Computed values

Ca6K2O15Si4 (P2/c, No. 13), interstitial H (H_i), defect formation energy minimized over growth conditions by r2SCAN with HSE06 band edges -> formation energy with Fermi level at valence band top (charge +1) -1.89 eV, formation energy with Fermi level at valence band top (charge 0) 3.28 eV, formation energy with Fermi level at valence band top (charge -1) 6.61 eV